At the PBE+D3(BJ) level, a 2D form of BiSbTe3 [C2/m] (1-layer-thick film) shows an energy of cleavage of 0.47 J/m2.

According to PBE+D3(BJ), a 2D form of ordered In0.25Ga0.75Se0.5S0.5 [Pm] (1-layer-thick film) has an energy of cleavage of 0.29 J/m2.